First-principles data

Task: estimate the Slack's formula on r²SCAN's elastic constants result for Sc2MgO4 (space group Fd-3m).
Answer: lattice thermal conductivity at 300 K from the Slack model 12.6 W/(m K)

Task: estimate the DFT (PBEsol) result for IrNi7 (space group Fm-3m).
Answer: elastic tensor component C44 154.5 GPa, largest local spin magnetic moment μ_spin 0.808 μB, Hill-averaged Poisson ratio 0.298, isotropic aggregate VP 5.879 km/s, polycrystalline transverse sound velocity 3.151 km/s and Debye temperature from elastic wave velocities 471.9 K

Task: estimate the r²SCAN+rVV10 result for C(111) (Fd-3m)/NiSi2(111) (Fm-3m) (remark: this method missed its lab check).
Answer: ion-clamped dielectric constant of the film perpendicular to its plane 5.86

Q: What does DFT (r2SCAN) give for ScYAsSe (space group R3m)?
A: The Y 4d orbital occupancy per atom is 2.1, the Sc 3d orbital occupancy per atom is 1.8, the DOS-weighted average of E − EF over occupied Sc 3d states is -2.97 eV, the As 4s orbital occupancy per atom is 1.5, the DOS-weighted average of E − EF over occupied As 4s states is -11.33 eV and the As 4p orbital occupancy per atom is 4.0.